Calculated properties

With DFT (PBE), we obtain for monoclinic HfTaMoC3 in C2/c a volume of the conventional unit cell of 272.3 Å³ and a number of formula units Z of 4.
Calculations on cubic Mg6ZnC3 in Ia-3 with r2SCAN meta-GGA yield a volume of the conventional unit cell of 1294 Å³, a number of formula units Z of 8 and a volume per atom of 16.17 Å³.
With HSEsol, we obtain for cubic mercury indium sulfide in Fd-3m a volume of the conventional unit cell (56 atoms) of 1266 Å³ and a volume per atom of 22.60 Å³.
Calculations on tetragonal Pd5HgP in P4/mmm with r2SCAN meta-GGA yield a volume of the conventional unit cell (Z = 1) of 109.6 Å³.
Calculations on trigonal Al3NAs2 in P3m1 with HSE06 hybrid DFT yield a volume of the conventional unit cell (6 atoms) of 109.9 Å³ and a volume per atom of 18.31 Å³.
Calculations on rock-salt BaSe in Fm-3m with revPBE+D3 yield a volume of the conventional unit cell (Z = 4) of 283.9 Å³.
Calculations on tetragonal TiMo2SiN2 in P4mm with BEEF-vdW yield a volume of the conventional unit cell of 73.24 Å³ and a number of atoms in the cell of 6.
With r2SCAN meta-GGA, we obtain for P2-type sodium cobalt oxide a volume of the conventional unit cell (Z = 2) of 74.64 Å³.
With DFT (PBEsol), we obtain for CsK2F3 in P-3m1 a volume of the conventional unit cell of 126.7 Å³ and a number of atoms in the cell of 6.
Calculations on Mg2Pb in Fm-3m with DFT (PBEsol) yield a volume of the conventional unit cell (12 atoms) of 319.6 Å³.
With DFT (PBE), we obtain for tetragonal cesium hexachlorostannate(IV) in I4/mmm a volume of the conventional unit cell (18 atoms) of 618.9 Å³.
With DFT (PBEsol), we obtain for monoclinic La47MgNi15N in Cm a volume of the conventional unit cell (128 atoms) of 3564 Å³.
With DFT (PBEsol), we obtain for trigonal CaPdSeO6 in P312 a volume of the conventional unit cell of 108.2 Å³, a number of atoms in the cell of 9 and a volume per atom of 12.02 Å³.
Calculations on monoclinic ZnNbVO6 in Cm with r2SCAN-L yield a volume of the conventional unit cell (18 atoms) of 210.4 Å³ and a volume per atom of 11.69 Å³.
With r2SCAN+SOC, we obtain for monoclinic CuInSn in P21/m a volume of the conventional unit cell (6 atoms) of 129.6 Å³ and a volume per atom of 21.60 Å³.
With rev-vdW-DF2, we obtain for tetragonal Sc2Hf2CuAg3 in I4mm a volume of the conventional unit cell (16 atoms) of 304.8 Å³.
Calculations on trigonal Cd2MgS2Se in P3m1 with PET-OMAD-S (machine-learned potential) yield a volume of the conventional unit cell (Z = 1) of 150.5 Å³.
Calculations on orthorhombic NiPtSn8 in C222 with r2SCAN meta-GGA yield a volume of the conventional unit cell (20 atoms) of 467.5 Å³.
With DFT (PBE), we obtain for hexagonal GdPd2Al3 in P6/mmm a volume of the conventional unit cell of 107.8 Å³ and a number of formula units Z of 1.
With r2SCAN meta-GGA, we obtain for LiZnP in F-43m a volume of the conventional unit cell of 186.0 Å³ and a number of formula units Z of 4.
With r2SCAN+rVV10, we obtain for LiSiBO4 in R-3 a volume of the conventional unit cell (hexagonal axes) of 1961 Å³, a number of atoms in the cell of 126 and a volume per atom of 15.56 Å³.
Calculations on orthorhombic MnFe2CoNi8 in Pmmm with WC yield a volume of the conventional unit cell of 128.5 Å³ and a number of atoms in the cell of 12.
Calculations on rhombohedral diarsenic trioxide in R3m with rev-vdW-DF2 (remark: doubtful: it relaxed to a cell whose proportions differ from the given one's by over 8%) yield a volume of the conventional unit cell (hexagonal axes) of 269.1 Å³ and a number of atoms in the cell of 15.
With DFT (PBEsol), we obtain for tetragonal Mn3Sn in I4/mmm a volume of the conventional unit cell (8 atoms) of 109.0 Å³ and a volume per atom of 13.63 Å³.